When Y2ZnS4 thiospinel is calculated with r2SCAN, the optical permittivity ε_opt is 5.81, the ionic dielectric constant ε_ion is 8.43, the index of refraction is 2.41, the birefringence Δn is 0.000, the reflectance in the transparent region below the gap is 0.171 and the high-frequency polarizability α_∞ is 24.3 Å³ per formula unit.
When Lu2Ti4O11 (C2/c, monoclinic) is calculated with r2SCAN, the optical permittivity ε_opt is 5.03, the ionic dielectric constant ε_ion is 29.1, the index of refraction is 2.24, the birefringence Δn is 0.203, the reflectance in the transparent region below the gap is 0.147 and the high-frequency polarizability α_∞ is 27.0 Å³ per formula unit.
We ran r2SCAN on Ba(NH3)(BH4)2 (Pnma, orthorhombic) and found that its optical permittivity ε_opt is 2.63, its ionic dielectric constant ε_ion is 3.38, its index of refraction is 1.62, its birefringence Δn is 0.013, its reflectance in the transparent region below the gap is 0.056 and its high-frequency polarizability α_∞ is 12.3 Å³ per formula unit.
We ran r2SCAN+U and HSE06 on Sr3Co2O5Cl2 (Imm2, orthorhombic) and found that its optical permittivity ε_opt is 4.65, its ionic dielectric constant ε_ion is 15.3, its index of refraction is 2.16, its birefringence Δn is 0.298, its reflectance in the transparent region below the gap is 0.134 and its high-frequency polarizability α_∞ is 24.1 Å³ per formula unit.
When CaIn2SnO6 (R3, rhombohedral) is calculated with r2SCAN, the optical permittivity ε_opt is 4.06, the ionic dielectric constant ε_ion is 7.24, the index of refraction is 2.01, the birefringence Δn is 0.046, the reflectance in the transparent region below the gap is 0.113 and the high-frequency polarizability α_∞ is 15.7 Å³ per formula unit.